MgFeGaO4 [Ccc2] | PBE+U | cell volume V (Z = 8) 756.6 Å³
Fe4As2O9 [P321] | r2SCAN+U | volume of the conventional unit cell (Z = 1) 194.1 Å³
Cu3Au3Ta2Se8 [R3m, rhombohedral] | HSE06 | conventional cell volume (hexagonal axes) 1471 Å³ | number of formula units Z 3
Rh3Si2 [C2/m, monoclinic] | PBEsol | unit cell volume 136.6 Å³ | number of atoms in the cell 10
spinel MgTi2O4 | SCAN | conventional cell volume (56 atoms) 602.2 Å³
Zn2Bi2O7 [C2/m, monoclinic] | PBEsol | cell volume (Z = 2) 319.6 Å³ | volume per atom 14.53 Å³
InAlP2S8 [P222, orthorhombic] | r2SCAN+rVV10 | conventional cell volume 324.6 Å³ | number of atoms in the cell 12
MnFePdNi5 [Immm] | MACE-MPA-0 (machine-learned potential) | unit-cell volume 191.4 Å³ | number of atoms in the cell 16
PbCrF5 [C2/c, monoclinic] | r2SCAN+U | conventional cell volume 429.0 Å³ | number of formula units Z 4
MgAl2As2 [R-3m] | r2SCAN | conventional cell volume (hexagonal axes, Z = 3) 321.1 Å³
Cu(BF4)F [C2/c, monoclinic] | r2SCAN+U | conventional cell volume (28 atoms) 340.2 Å³
Ta6Cd3Ag [Amm2, orthorhombic] | PBEsol | cell volume V 365.0 Å³ | number of formula units Z 2
cubic stannic oxide [Pa-3, cubic] | rigid-ion Morse (force field) | cell volume 133.3 Å³ | number of formula units Z 4
wurtzite HgSe [P63mc] | HSE06+D3 | volume of the conventional unit cell 112.8 Å³ | number of formula units Z 2
Al3InB4Sb6As2 [Cm, monoclinic] | rev-vdW-DF2 | volume of the unit cell 734.1 Å³ | number of formula units Z 2
LiLu2TaO6 [P21/c, monoclinic] | MACE-MPA-0 (machine-learned potential) | cell volume V (20 atoms) 240.7 Å³ | volume per atom 12.04 Å³
MnFeCo6B4 [Amm2, orthorhombic] | r2SCAN | unit cell volume 211.4 Å³ | number of formula units Z 2 | volume per atom 8.810 Å³
YScGaN3 [P3m1] | PET-OMat-S (machine-learned potential) | volume of the unit cell 71.93 Å³ | number of formula units Z 1 | volume per atom 11.99 Å³
TiRh5Ga4 [P4/mmm, tetragonal] | PBEsol | unit cell volume 136.3 Å³ | number of atoms in the cell 10
CsKMg2H2F4 [I4/mmm, tetragonal] | r2SCAN+rVV10 | cell volume 274.6 Å³ | number of formula units Z 2
InGaNAs [Pmn21, orthorhombic] | r2SCAN | cell volume (Z = 2) 149.8 Å³
Y3GaO [Cmcm, orthorhombic] | r2SCAN | volume of the conventional unit cell 421.8 Å³ | number of atoms in the cell 20 | volume per atom 21.09 Å³
TaW [Cmmm, orthorhombic] | LDA | unit cell volume 64.23 Å³ | number of formula units Z 2
H6MnO3F3 [R3m, rhombohedral] | PBEsol (remark: doubtful) | conventional cell volume (hexagonal axes, 39 atoms) 386.2 Å³
Os2CrFeSb6As2 [Cm, monoclinic] | PBEsol | cell volume V (24 atoms) 473.5 Å³
CoV3Ge2 [P3m1, trigonal] | PBEsol | unit cell volume 151.9 Å³ | number of atoms in the cell 12
phosphorus trichloride [P-1, triclinic] | LDA | unit cell volume (Z = 2) 195.9 Å³ | volume per atom 24.49 Å³
CsCoO2 [Fdd2] | r2SCAN+U | volume of the unit cell (32 atoms) 573.8 Å³
Li5PS4Cl2 [Amm2, orthorhombic] | PET-OMAD-S (machine-learned potential) | unit cell volume (24 atoms) 433.2 Å³ | volume per atom 18.05 Å³
NaAgTa2O6 [R3, rhombohedral] | r2SCAN | cell volume V (hexagonal axes) 360.0 Å³ | number of formula units Z 3 | volume per atom 12.00 Å³
YHg2 [I4/mmm, tetragonal] | r2SCAN | cell volume V 144.8 Å³ | number of atoms in the cell 6
Hf2ZrFe5 [R-3m, rhombohedral] | r2SCAN | unit-cell volume (hexagonal axes) 1089 Å³ | number of formula units Z 9